First-principles data

MS2 predicts that tetragonal CeVO4 in I4_1/amd has a spin moment of Ce of 0.88 μB.